Computed values

## perovskite lanthanum lutetium oxide (100)/cubic nickel monoaluminide (110)
r2SCAN+rVV10 results
remark: an idealized interface; this method failed its lab check
relaxed-ion A/C of the interface: -0.1 m²/F
relaxed-ion EOT penalty: 0.0 Å

## trigonal silica (10$\bar{1}$0)/hexagonal molybdenum mononitride (11$\bar{2}$0)
r2SCAN+rVV10 results
remark: an idealized interface; this method failed its lab check
relaxed-ion A/C of the interface: -1.0 m²/F
relaxed-ion EOT penalty: -0.3 Å

## orthorhombic strontium hafnate (010)/fcc platinum (100)
r2SCAN+rVV10 results
remark: an idealized interface; this method failed its lab check
relaxed-ion A/C of the interface: -0.1 m²/F
relaxed-ion EOT penalty: 0.0 Å